Computed values

## TlGeVI₆ [P312, trigonal]
r2SCAN+U+rVV10 results
DOS effective mass m_d* of the conduction band: 4.9 m₀
conduction band effective density of states N_c at room temperature: 2.7e+20 cm⁻³
ΔE to next CB (same spin): 2.19 eV
hole effective mass: 3.7 m₀
hole DOS effective mass: 3.8 m₀
effective valence band density of states (300 K): 1.9e+20 cm⁻³